First-principles data

When monoclinic IrPdSb6 (C2/m) is calculated with r²SCAN+rVV10, the conventional cell volume is 824.6 Å³ and the number of formula units Z is 4. When rhombohedral Al4GaN2P3 (R3m) is calculated with BEEF-vdW, the conventional cell volume (hexagonal axes) is 502.7 Å³ and the number of atoms in the cell is 30. When cubic AlCo3 (Fm-3m) is calculated with EAM (force field), the conventional cell volume is 173.0 Å³ and the number of formula units Z is 4. We ran r2SCAN on orthorhombic AsFeP (P2_12_12_1) and found that its conventional cell volume (12 atoms) is 165.1 Å³. We ran r²SCAN+U on monoclinic Cl6CrCs2Ni (C2/m) and found that its conventional cell volume is 559.2 Å³, its number of atoms in the cell is 20 and its volume per atom is 27.96 Å³. When BaPbN2C2S2Cl2 (Pm) is calculated with PBEsol, the conventional cell volume is 213.6 Å³ and the number of formula units Z is 1. When hexagonal Ba5Ga5Sn (P-6m2) is calculated with r2SCAN, the conventional cell volume is 344.6 Å³ and the number of formula units Z is 1. We ran PBE on cubic Si (silicon) (Pm-3m) and found that its conventional cell volume is 16.18 Å³ and its number of atoms in the cell is 1. When tetragonal ordered LiSc2In0.5Al0.5 (P4/mmm) is calculated with PBE, the conventional cell volume (8 atoms) is 166.6 Å³ and the volume per atom is 20.82 Å³. We ran r²SCAN+U on monoclinic F3O2V2 (Cc) and found that its conventional cell volume is 324.8 Å³ and its number of atoms in the cell is 28. We ran r2SCAN on CoRh6Pt2 (C2/m) and found that its conventional cell volume is 249.8 Å³ and its number of formula units Z is 2. We ran PBEsol on tetragonal BaCu2S2 and found that its conventional cell volume (Z = 2) is 185.3 Å³. When Hf2Zn2Sn (Cmmm) is calculated with r2SCAN, the conventional cell volume is 183.4 Å³ and the number of atoms in the cell is 10. When Cu4SiGe (Imma) is calculated with r2SCAN, the conventional cell volume is 315.0 Å³ and the number of formula units Z is 4. We ran r2SCAN on rhombohedral Sc2Mo3O12 (scandium molybdate) (R-3c) and found that its conventional cell volume (hexagonal axes) is 1952 Å³, its number of formula units Z is 6 and its volume per atom is 19.14 Å³. When tetragonal AsGd2O5 (P4/n) is calculated with r2SCAN, the conventional cell volume is 409.9 Å³, the number of formula units Z is 4 and the volume per atom is 12.81 Å³. When monoclinic Ge2O8SiZr (P2/m) is calculated with rigid-ion Morse (force field), the conventional cell volume is 119.4 Å³ and the number of formula units Z is 1. We ran r²SCAN+U on cubic BiCo4Cu3O12 (Im-3) and found that its conventional cell volume (Z = 2) is 363.6 Å³ and its volume per atom is 9.090 Å³. When cubic Br3CsHg (Pm-3m) is calculated with r²SCAN+rVV10, the conventional cell volume (Z = 1) is 171.0 Å³. When Ca2ZnPAs (Cmc21) is calculated with r2SCAN, the conventional cell volume (Z = 4) is 457.6 Å³. We ran r²SCANh on cubic HgMg3Te4 (P-43m) and found that its conventional cell volume is 272.2 Å³ and its number of formula units Z is 1. When kesterite CdCu2GeSe4 is calculated with PBEsol, the conventional cell volume (16 atoms) is 364.6 Å³. When triclinic H6Na2O10SSe (P1) is calculated with MACE-MPA-0 (machine-learned potential), the conventional cell volume is 239.7 Å³, the number of atoms in the cell is 20 and the volume per atom is 11.98 Å³. When monoclinic FSiSn (P2/c) is calculated with r²SCAN+rVV10, the conventional cell volume (Z = 24) is 1493 Å³.